La6Sb2AsTe3 (space group C2/m, No. 12) was studied in r2SCAN+rVV10, where its E_hull equals 7 meV per atom, its cohesion energy equals 5.24 eV per atom, its DOS at the Fermi level equals 0.43 per eV per atom, its Sommerfeld constant without mass enhancement equals 12.2 mJ/(mol K²), its mass density equals 6.36 g/cc and its energy of formation including the spin-orbit interaction equals -1.777 eV per atom. Within r²SCAN, Ca2Cu2ZrS5 (space group C2/m, No. 12) is found to have a C_V at 50 K of 64 J/(mol K), a C_V at 100 K of 143 J/(mol K), a C_V at 200 K of 210 J/(mol K), a C_V at 298 K of 230 J/(mol K), a C_V at 600 K of 244 J/(mol K) and a C_V at 1000 K of 248 J/(mol K). Co4NiCu3 (space group R-3m) (-0.5% biaxial strain in the (10-10) plane) was studied in PBEsol+DMFT, where its coefficient of the T-linear term in the electronic heat capacity equals 128.56 mJ/(mol K²). Nb2Co2AlSb (space group I-42d, No. 122) was studied in r²SCAN, where its S_vib(50 K) equals 7.8 J/(mol K), its S_vib(100 K) equals 37.8 J/(mol K), its S_vib(200 K) equals 105.6 J/(mol K), its S_vib(298 K) equals 157.2 J/(mol K), its S_vib(600 K) equals 255.6 J/(mol K) and its S_vib(1000 K) equals 331.2 J/(mol K). ScYAl2N4 (space group P2/m) was studied in GGA-PBEsol, where its softest optical mode frequency at q = 0 (negative if unstable) equals 120.9 1/cm, its direction-averaged CLTE at room temperature equals 8.944 ppm/K, its macroscopic Grüneisen parameter at room temperature equals 1.955, its C_p at room temperature equals 151.68 J/(mol K) and its entropy S at T = 298.15 K equals 124.88 J/(mol K). Within r2SCAN+rVV10, Na3ThPu2Se6 (space group C2/m, No. 12) is found to have an E_hull of 8 meV per atom, a cohesion energy of 4.56 eV per atom, a DOS at the Fermi level of 0.69 per eV per atom, a Sommerfeld constant without mass enhancement of 19.7 mJ/(mol K²), a mass density of 6.52 g/cc and an energy of formation including the spin-orbit interaction of -1.757 eV per atom. non-crystalline Co0.65Nb0.06B0.29 was studied in r²SCAN (remark: a learned potential made the glass), where its vibrational entropy S_vib at room temperature equals 2.74 k_B per atom and its zero-point energy per atom equals 54.7 meV per atom. Sc3RuAl3Si2 (space group P-62m) was studied in r²SCAN, where its E_hull equals 0.0 meV per atom, its cohesion energy equals 5.09 eV per atom, its DOS at the Fermi level equals 0.22 per eV per atom, its Sommerfeld constant without mass enhancement equals 4.68 mJ/(mol K²) and its mass density equals 4.04 g/cc.